DFT results

Within HSE06, Hg4CsP3 (Amm2, No. 38) is found to have a calculated smallest direct band-gap energy Eg,dir of 1.20 eV.
MgGeO2(OH)2 (Fdd2) was studied in r²SCAN+rVV10, where its atomic volume equals 8 Å3/atom.
Within PET-OMAD-S (machine-learned potential), Al3PAs2 (P3m1, No. 156) is found to have an atomic volume of 22 Å3/atom.
Within SevenNet-l3i5 (machine-learned potential), CuPt2 (P-3m1, No. 164) is found to have an atomic volume of 14 Å3/atom.
cesium hexafluorozirconate (Fm-3m, No. 225) was studied in r2SCAN, where its enthalpy of formation equals -3.7 eV atom⁻¹.
palladium(II) selenide (P4_2/m, No. 84) was studied in r2SCAN, where its magnetic moment per atom equals 0.0 Bohr magnetons per atom.
An ultrathin sheet of NbSTe (R3m, No. 160) (2 layers) was studied in PBE+D3(BJ), where its cleavage energy equals 0.7 J/m^2.
NbTeSe (P3m1, No. 156) was studied in optB86b-vdW, where its volumetric mass density equals 6.92 g/cc, its energy relative to competing phases equals 49 meV/atom and its N(EF) equals 0.74 per eV per atom.
Within SevenNet-0 (machine-learned potential), AlNiIrTa (P4mm, No. 99) (remark: doubtful: it relaxed to a cell whose proportions differ from the given one's by over 8%; without LO-TO splitting) is found to have a highest phonon wavenumber at q = 0 (without LO–TO splitting) of 330 1/cm.
Within r2SCAN, NiGa (P213) is found to have a magnetic moment per atom of 0.0 Bohr magnetons per atom.
Within r2SCAN, LuLiS2 (I4_1/amd, No. 141) is found to have an electronic dielectric permittivity εel (r2SCAN meta-GGA) of 5.67.
BiPd2Sc (Fm-3m, No. 225) was studied in r2SCAN, where its magnetic moment per atom equals 0.0 Bohr magnetons per atom.
Within r²SCAN+rVV10, Ag2K2GeSe4 (P2/c, No. 13) is found to have an enthalpy of formation of -0.7 eV atom⁻¹.
Within r2SCAN, the (101) L10 FeNi surface (8.2 Å film) is found to have an average DOS within approximately ±0.2 eV of the Fermi level of 0.735 states/eV per atom, a spin polarization near EF of -60.98 % and a largest atomic spin magnetic moment of 3.121 μB.
half-Heusler PtScSb was studied in PBEsol, where its frequency of the lowest Γ-point optical mode (negative values denote imaginary frequencies) equals 159.0 1/cm, its Tr(κL)/3 at 300 K equals 13.36 W/m-K and its Tr(κL)/3 at 300 K with zero isotopic mass variance equals 13.45 W/m-K.
Within PET-OMat-S (machine-learned potential), an ultrathin sheet of VZrSe2Te2 (+2.4% biaxial strain in its plane) is found to have a strain energy of 7.916 meV/atom and an average in-plane stress σ2D (+ tensile, − compressive) of 1.288 N/m.
Within r²SCAN+U, VCrCs2Cl6 (P4_2/mcm, No. 132) is found to have an atomic volume of 26 Å3/atom.
Within r2SCAN, ordered MnGa0.5Al0.5 (I4/mmm, No. 139) is found to have a current spin polarization (I_maj − I_min)/(I_maj + I_min) of 0.0 %, a smallest unscreened plasma frequency for any polarisation direction of 2.96 eV, an ωp (maximum over directions) of 5.01 eV, a ρλ of 17.3 10⁻¹⁶ Ω m², a best-axis ρλ product of 10.0 10⁻¹⁶ Ω m² and a ρ0λ along the worst transport axis of 27.2 10⁻¹⁶ Ω m².
Within PBEsol, pyrite-type rhodium ditelluride is found to have a volumetric mass density of 8.950 g/cc, an average nearest-neighbor distance of 2.652 Å, an a-axis length of 6.429 Å and a mean bond length between the Rh site and its 6 nearest neighbours of 2.652 Å. Measurements on RhTe2 (Pa-3) find a density of 8.84 g/cm³ (pyrite, polycrystal) and a = 6.441 Å (pyrite, low-temperature form).
CsUSbO6 (Imma) was studied in PET-OMat, where its (∂P/∂T)_V at 300 K (MLIP) equals 1.40 MPa/K.
MnHg2Br6 (P-31m, No. 162) was studied in PBEsol+DMFT at 600 K, paramagnetic, where its largest DMFT instantaneous on-site magnetic moment (z component) equals 4.87 μB, its largest dynamically screened local magnetic moment along a single axis in the paramagnetic phase (DMFT) equals 4.9 μB and its paramagnetic DFT+DMFT gap equals 2.0 eV.
Within r²SCAN+rVV10, ZnCuCaSi2 (I-4m2, No. 119) is found to have a calculated bandgap energy of 0.0 eV.
GaN: GaN with 3 Be and 2 H added, and 3 Ga removed, in charge state −1, structure e0e21e was studied in PBEsol, where its energy relative to the initial configuration equals -0.39 eV.
zirconium tin carbide MAX phase was studied in r2SCAN, where its volumetric mass density equals 7.19 g/cc, its energy relative to competing phases equals -17 meV/atom, its E_coh per atom equals 6.44 eV atom⁻¹ and its N(EF) equals 0.39 per eV per atom. Experimentally, it has a density of 7.16 g/cm³ (211 MAX phase, theoretical density from lattice parameters).